Simulation summary

AgBaLaS2Se [Cmcm, No. 63] / r²SCAN / unit cell volume (24 atoms) 668.5 Å³
α-beryllium oxide / PET-OMat-S+D3(BJ) (machine-learned potential) / cell volume (Z = 2) 27.58 Å³
OScTi [P4/nmm, No. 129] / OFR2 / conventional cell volume 78.68 Å³ / number of atoms in the cell 6
B2 CuSc / GGA-PBEsol / conventional cell volume (2 atoms) 33.07 Å³
NbN [Fm-3m] / GGA-PBEsol / unit cell volume (8 atoms) 83.90 Å³
Pb3TaHf2O9 [P-3m1] / r²SCAN / unit cell volume (15 atoms) 207.0 Å³ / volume per atom 13.80 Å³
HfO6Sr2Th [R3, No. 146] / PBE0 / unit cell volume (hexagonal axes, Z = 3) 465.0 Å³ / volume per atom 15.50 Å³
Al6Am4O12Po [I-43m, No. 217] / r²SCAN / conventional cell volume (Z = 2) 826.6 Å³